First-principles data

[HSE06 hybrid DFT] In7N2P3As2 (space group P1): calculated largest energy gap near the Fermi level = 0.347 eV, calculated energy gap between occupied and unoccupied states = 0.347 eV
[r2SCAN meta-GGA] Cl3 Gd2 N1 (space group Pbcn): mean Gd spin magnetic moment including the spin polarization it induces = 7 μ_B
[HSE06 hybrid DFT] In2Ga3BAs6 (space group Pm) (remark: doubtful: it includes the strain energy of another functional's geometry): ΔE_mix vs. Pm In5BAs6 and Pm Ga5BAs6 = 18.35 meV atom⁻¹
[r2SCAN meta-GGA] Na6SbAsO6 (space group Fmm2): average volume per atom = 14.7 Å³/atom
[HSE06+BSE] HfO2 (hafnium oxide) (space group Pmn21): binding energy E_bind of the lowest momentum-direct exciton = 0.639 eV, E_opt (first bright exciton) = 5.395 eV, refractive index at 589 nm including excitonic effects = 2.235 [measured: HfO2 (phase not stated): refractive index 2.08 (at 600 nm, 298 K)]
[r²SCAN shifted to the HSE06 gap] KCaBiF6 (space group P-6): static refractive index n(0) = 1.65, optical dielectric constant = 2.73, refractive index at 589 nm = 1.67, Δn(λ → ∞) = 0.016, Δn at 589 nm = 0.017, Abbe no. = 52
[HSE06 hybrid DFT] wurtzite beryllium oxide (space group P63mc), vacant O site: (2+/1+) CTL above the VBM = 4.02 eV, (2+/1+) CTL below the CBM = 5.55 eV, (1+/0) CTL above the VBM = 4.08 eV, (1+/0) CTL below the CBM = 5.49 eV, (0/2-) CTL above the VBM = 8.41 eV, (0/2-) CTL below the CBM = 1.17 eV
[HSE06 hybrid DFT] TlInCr2O8 (thallium indium chromium oxide) (space group P-3m1): calculated direct band gap = 4.09 eV, calculated Eg^SOC = 4.02 eV, calculated minimum direct band gap with spin-orbit coupling = 4.08 eV
[r²SCAN+rVV10] BaSrOTe (space group P4/nmm): modulus of rigidity = 19.8 GPa, elastic modulus (E) = 51.6 GPa, lateral contraction ratio ν = 0.30, calculated density = 5.24 g/cm³, bulk modulus = 43.0 GPa, AU = 4.7
[HSE06 hybrid DFT] CsMnGa2(PO4)3·2H2O (space group C2/c): calculated direct band gap = 4.93 eV
[r2SCAN meta-GGA] SrCuF6 (strontium copper fluoride) (space group R-3m), (11-20) surface, terminated by 2 F over SrCuF2 (remark: The work function lies outside the usual range, so it may be wrong): tensile surface stress τ averaged over in-plane directions = 0.6 N/m
[vdW-DF-C09] AlTe (space group Fm-3m), +1.5% uniaxial strain along [001]: average volume per atom = 25.4 Å³/atom
[r²SCAN+rVV10] Ba2YSb2 (barium yttrium antimonide) (space group Ibam), 121Sb Mössbauer effect: isomer shift at Sb nuclei (InSb standard) = 1.26 mm/s, Sb quadrupole interaction eQV_zz = -3.00 mm/s, electric field gradient Vzz at Sb = 6.85 ×10²¹ V/m², asymmetry parameter of the electric field gradient at Sb = 0.35
[r2SCAN meta-GGA] B2 Ba1 Na1 O6 Y1 (space group R-3): electron effective mass in the ab plane = 0.60 m0, conduction-band effective mass along c = 0.44 m0
[r2SCAN meta-GGA] La2YAl intermetallic (space group P4mm): E_f = -0.21 eV per atom
[r2SCAN meta-GGA] YbCuSb2 (ytterbium copper antimonide) (space group P4/nmm): density of electronic states at εF = 0.60 per eV per atom
[r2SCAN meta-GGA] CaLa2MgNi intermetallic (space group P4/mmm): E_f = -0.07 eV per atom
[r2SCAN meta-GGA] Ta5W4Au intermetallic (space group P4/mmm): total DOS at the Fermi energy calculated with SOC = 0.84 per eV per atom
[DD-RSH-CAM] K5AgO2S (space group P4/mmm), Ag vacancy: (2+/1+) CTL above the VBM = 0.78 eV, (2+/1+) CTL below the CBM = 3.91 eV, (1+/0) CTL above the VBM = 2.48 eV, (1+/0) CTL below the CBM = 2.21 eV, (0/1-) CTL above the VBM = 3.32 eV, (0/1-) CTL below the CBM = 1.38 eV
[r2SCAN meta-GGA] Zr9TiIn2 (space group P4/mmm): spectral extent of optical hyperbolicity = 0.00 eV, average interband ε₂ between 800 and 2500 nm = 55
[r2SCAN meta-GGA] Ac2O3 (actinium oxide) (space group P-3m1): maximum phonon frequency = 520 cm^-1, maximum ωLO(Γ) = 520 cm^-1, arithmetic mean of the phonon frequencies = 232 cm^-1, TD derived from the average phonon frequency = 444 K, largest frequency gap in the phonon band structure = 0 cm^-1, E_ZPE = 43.1 meV atom⁻¹
[r²SCAN+rVV10] Bi2S6O21 (space group P-1): 11 component of the elastic stiffness tensor in Voigt notation = 66.7 GPa, 12 component of the elastic stiffness tensor in Voigt notation = 22.7 GPa, 13 component of the elastic stiffness tensor in Voigt notation = 19.9 GPa, 22 component of the elastic stiffness tensor in Voigt notation = 83.6 GPa, 23 component of the elastic stiffness tensor in Voigt notation = 33.1 GPa, 33 component of the elastic stiffness tensor in Voigt notation = 55.4 GPa
[r²SCAN+rVV10] Cu1 P1 Sb1 Sr2 (space group Cmc21): E_f = -0.95 eV per atom
[r²SCAN+D3(BJ)] ordered InSe2.5S0.5 (space group P1), +2% uniaxial strain along [001] (remark: without LO-TO splitting): top zone-centre optical mode = 294 cm^-1
[Eliashberg theory (on r²SCAN's linear response, with PBEsol's spin-orbit correction)] Y3Bi2Se (yttrium bismuth selenide) (space group P-3m1): Sommerfeld coefficient γ (r2SCAN, SOC-corrected where applicable) = 6.01 mJ/(mol K²), r2SCAN superconducting critical temperature from the anisotropic Eliashberg equations with any spin–orbit coupling (SOC) correction applied = 0.0 K, r2SCAN e-ph coupling parameter λ (incl. SOC correction, if any) = 0.35, r2SCAN-based isotropic Migdal–Eliashberg critical temperature corrected for spin-orbit interaction where applicable = 0.0 K, electron–phonon coupling constant times mean square phonon energy = 67.9 meV², logarithmic average phonon frequency ω_log in r2SCAN, including any spin-orbit correction = 12.4 meV
[r2SCAN meta-GGA] Ca2Pt4Zn3In intermetallic (space group P-4m2): spectral extent of optical hyperbolicity = 0.00 eV, average interband ε₂ between 800 and 2500 nm = 41
[r2SCAN meta-GGA] Sc2FeGa3 intermetallic (space group P63/mmc): product of resistivity and electron mean free path along the least favourable axis = 28.1 ×10⁻¹⁶ Ω m²
[DFT (PBEsol)] Ca2Pd2Au3 intermetallic (space group C2/m), (001) surface, 12.8 Å film: specific surface energy = 1.24 J m⁻²
[r2SCAN meta-GGA] LaMgGaGe2 (lanthanum magnesium gallium germanide) (space group P3m1): Drude plasma energy ħΩ_p = 0.60 eV, rms electron group velocity at EF = 3.60 ×10⁵ m/s, ρ0λ product = 532 ×10⁻¹⁶ Ω m², minimum unscreened plasma frequency = 0.38 eV, highest plasma frequency ωp in any direction = 0.68 eV, resistivity–mean free path product along the best axis = 422 ×10⁻¹⁶ Ω m²
[r²SCAN+rVV10] BaAg2BiSb (barium silver bismuth antimonide) (space group P4/nmm): calculated Eg^SOC = 0.00 eV
[r2SCAN meta-GGA] TiCo2Cu intermetallic (space group P4/mmm): volume magnetization μ0M = 0.22 T, spin polarization P at the Fermi energy = -81 %
[DFT (PBEsol)] V2GaS4 (space group I41/amd), +2% uniaxial strain along [110]: average DOS within approximately ±0.4 eV of the Fermi level = 0.633 states/eV per atom, highest spin moment of any atom = 1.811 μ_B, E(ε) − E(0) = 1.847 meV atom⁻¹, stress along the uniaxial loading direction (positive for tension) = 1.552 GPa